First-principles data

Within DFT-HSE06, ScSbS3 in Pnma is found to have a unit cell volume (Z = 4) of 474.8 Å³ and a volume per atom of 23.74 Å³.